| Crystal | Symmetry | Functional | Result |
|---|---|---|---|
| CuIn₂AsSe₂ | I-4m2 | r2SCAN+rVV10 | second-order elastic constant C11 104 GPa; second-order elastic constant C12 32.4 GPa; second-order elastic constant C13 52.5 GPa; second-order elastic constant C33 80.2 GPa; second-order elastic constant C44 33.2 GPa; second-order elastic constant C66 14.9 GPa |
| NpGe2F8 | C2/m | HSE | calculated direct gap Eg^dir 3.07 eV |